{"compound": "Sr2PtH6", "space_group": "Cmce", "method": "r2SCAN meta-GGA", "vibrational entropy at 50 K [J/(mol K)]": 24.3, "vibrational entropy at 100 K [J/(mol K)]": 61.2, "vibrational entropy at 200 K [J/(mol K)]": 113.4, "vibrational entropy at 298 K [J/(mol K)]": 153.9, "vibrational entropy at 600 K [J/(mol K)]": 253.8, "vibrational entropy at 1000 K [J/(mol K)]": 349.2}
{"compound": "C18H12CuS12", "space_group": "P-1", "method": "r2SCAN+rVV10", "energy above the hull (EAH) [meV per atom]": 199, "cohesive energy (E_coh) [eV/atom]": 4.74, "electronic density of states at the Fermi level N(E_F) [per eV per atom]": 0.06, "unrenormalized Sommerfeld coefficient γ_0 [mJ/(mol K²)]": 6.5, "theoretical density [g/cm^3]": 2.10}
{"compound": "Ti4Co2Zn5", "space_group": "P2/m", "method": "r2SCAN meta-GGA", "energy above the hull (EAH) [meV per atom]": 108, "cohesive energy (E_coh) [eV/atom]": 3.45, "electronic density of states at the Fermi level N(E_F) [per eV per atom]": 0.57, "unrenormalized Sommerfeld coefficient γ_0 [mJ/(mol K²)]": 14.9, "theoretical density [g/cm^3]": 6.56}
{"compound": "ZrTiPt₁₀", "space_group": "C2/m, no. 12", "method": "PBEsol+DMFT", "Sommerfeld coefficient γ [mJ/(mol K²)]": 25.43}
{"compound": "NiCoS₂", "space_group": "P-4m2, no. 115", "system": "+0.5% uniaxial strain along [100]", "method": "PBEsol+DMFT", "Sommerfeld coefficient γ [mJ/(mol K²)]": 15.616}
{"compound": "HgZnSn₂Sb₄", "space_group": "I-4, no. 82", "method": "r2SCAN+rVV10, harmonic, at constant volume", "C_V(298 K) from r2SCAN harmonic phonons [J/(mol K)]": 192.8}
{"compound": "FeAl", "space_group": "Pm-3m", "system": "+0.8% biaxial strain in the (111) plane", "method": "PBEsol+DMFT", "Sommerfeld coefficient γ [mJ/(mol K²)]": 11.478}
{"compound": "LaZrCo₂Si₂", "space_group": "P-3m1, no. 164", "method": "PBEsol+DMFT", "Sommerfeld coefficient γ [mJ/(mol K²)]": 15.600}
{"compound": "BaAg₄As₃", "space_group": "P4/mmm, no. 123", "method": "r2SCAN meta-GGA", "energy above the hull (EAH) [meV per atom]": 57, "cohesive energy (E_coh) [eV/atom]": 3.10, "electronic density of states at the Fermi level N(E_F) [per eV per atom]": 0.27, "unrenormalized Sommerfeld coefficient γ_0 [mJ/(mol K²)]": 5.20, "theoretical density [g/cm^3]": 7.40}
{"compound": "Ta4AlGe", "space_group": "P4/mcc", "method": "r2SCAN meta-GGA", "energy above the hull (EAH) [meV per atom]": 69, "cohesive energy (E_coh) [eV/atom]": 6.84, "electronic density of states at the Fermi level N(E_F) [per eV per atom]": 0.51, "unrenormalized Sommerfeld coefficient γ_0 [mJ/(mol K²)]": 7.26, "theoretical density [g/cm^3]": 13.49, "formation energy per atom including spin-orbit coupling [eV/atom]": -0.303}
{"compound": "Y₄CICl₄", "space_group": "C2/m, no. 12", "method": "r2SCAN+rVV10", "energy above the hull (EAH) [meV per atom]": 22, "cohesive energy (E_coh) [eV/atom]": 5.08, "electronic density of states at the Fermi level N(E_F) [per eV per atom]": 0.40, "unrenormalized Sommerfeld coefficient γ_0 [mJ/(mol K²)]": 9.3, "theoretical density [g/cm^3]": 4.17, "formation energy per atom including spin-orbit coupling [eV/atom]": -1.895}
{"compound": "Cs₄Cu₃F₁₀", "space_group": "C2, no. 5", "method": "r2SCAN meta-GGA", "vibrational entropy at 50 K [J/(mol K)]": 90, "vibrational entropy at 100 K [J/(mol K)]": 224, "vibrational entropy at 200 K [J/(mol K)]": 434, "vibrational entropy at 298 K [J/(mol K)]": 580, "vibrational entropy at 600 K [J/(mol K)]": 860, "vibrational entropy at 1000 K [J/(mol K)]": 1074}
{"compound": "ZnSnSbAs", "space_group": "Cc, no. 9", "method": "r2SCAN+rVV10", "vibrational entropy at 50 K [J/(mol K)]": 24.0, "vibrational entropy at 100 K [J/(mol K)]": 61.2, "vibrational entropy at 200 K [J/(mol K)]": 117.6, "vibrational entropy at 298 K [J/(mol K)]": 154.4, "vibrational entropy at 600 K [J/(mol K)]": 222.4, "vibrational entropy at 1000 K [J/(mol K)]": 273.2}
{"compound": "W3Rh", "space_group": "Pm-3m", "method": "PBEsol+DMFT", "Sommerfeld coefficient γ [mJ/(mol K²)]": 9.652}
{"compound": "ScIr4B4", "space_group": "P42/nmc", "method": "r2SCAN meta-GGA", "energy above the hull (EAH) [meV per atom]": 91, "cohesive energy (E_coh) [eV/atom]": 6.86, "electronic density of states at the Fermi level N(E_F) [per eV per atom]": 0.42, "unrenormalized Sommerfeld coefficient γ_0 [mJ/(mol K²)]": 8.91, "theoretical density [g/cm^3]": 13.65, "formation energy per atom including spin-orbit coupling [eV/atom]": -0.475}
{"compound": "ScHfV₂P₂", "space_group": "I4mm, no. 107", "method": "PBEsol+DMFT", "Sommerfeld coefficient γ [mJ/(mol K²)]": 6.624}
{"compound": "Pd₇AlGe₂", "space_group": "I4/mmm, no. 139", "method": "r2SCAN meta-GGA", "energy above the hull (EAH) [meV per atom]": 33, "cohesive energy (E_coh) [eV/atom]": 4.55, "electronic density of states at the Fermi level N(E_F) [per eV per atom]": 0.29, "unrenormalized Sommerfeld coefficient γ_0 [mJ/(mol K²)]": 7.0, "theoretical density [g/cm^3]": 9.76}
{"compound": "CsFeI₃", "space_group": "C2/c, no. 15", "method": "r2SCAN+U+rVV10", "C_v(50 K) [J/(mol K)]": 84.5, "C_v(100 K) [J/(mol K)]": 110.5, "C_v(200 K) [J/(mol K)]": 121.0, "C_v(298 K) [J/(mol K)]": 123.0, "C_v(600 K) [J/(mol K)]": 124.5, "C_v(1000 K) [J/(mol K)]": 124.5}
{"compound": "CoSi₄", "space_group": "P3₁21, no. 152", "method": "r2SCAN meta-GGA", "energy above the hull (EAH) [meV per atom]": 167, "cohesive energy (E_coh) [eV/atom]": 4.75, "electronic density of states at the Fermi level N(E_F) [per eV per atom]": 0.29, "unrenormalized Sommerfeld coefficient γ_0 [mJ/(mol K²)]": 3.45, "theoretical density [g/cm^3]": 4.17}
{"compound": "LuBiO₂", "space_group": "R-3m, no. 166", "method": "r2SCAN meta-GGA", "vibrational entropy at 50 K [J/(mol K)]": 18.4, "vibrational entropy at 100 K [J/(mol K)]": 45.6, "vibrational entropy at 200 K [J/(mol K)]": 88.8, "vibrational entropy at 298 K [J/(mol K)]": 121.2, "vibrational entropy at 600 K [J/(mol K)]": 185.6, "vibrational entropy at 1000 K [J/(mol K)]": 235.6}
{"compound": "Be5Fe", "space_group": "F-43m", "method": "PBEsol+DMFT", "remark": "doubtful: differences from other cells or methods may come from unequal k-meshes, smearings or other settings", "Sommerfeld coefficient γ [mJ/(mol K²)]": 26.544}
{"compound": "Zr₃NbC₂N₂", "space_group": "P-6m2, no. 187", "system": "(11-20) facet, 7.9 Å film", "method": "PBEsol+DMFT", "Sommerfeld coefficient γ [mJ/(mol K²)]": 6.992}
{"compound": "CaCu₈Sb₄", "space_group": "I4/m, no. 87", "method": "r2SCAN meta-GGA", "energy above the hull (EAH) [meV per atom]": 76, "cohesive energy (E_coh) [eV/atom]": 3.45, "electronic density of states at the Fermi level N(E_F) [per eV per atom]": 0.29, "unrenormalized Sommerfeld coefficient γ_0 [mJ/(mol K²)]": 9.0, "theoretical density [g/cm^3]": 7.35, "formation energy per atom including spin-orbit coupling [eV/atom]": -0.105}
{"compound": "RbVF₄·2H₂O", "space_group": "C2/c, no. 15", "method": "r2SCAN+U", "vibrational entropy at 50 K [J/(mol K)]": 30, "vibrational entropy at 100 K [J/(mol K)]": 78, "vibrational entropy at 200 K [J/(mol K)]": 164, "vibrational entropy at 298 K [J/(mol K)]": 232, "vibrational entropy at 600 K [J/(mol K)]": 380, "vibrational entropy at 1000 K [J/(mol K)]": 506}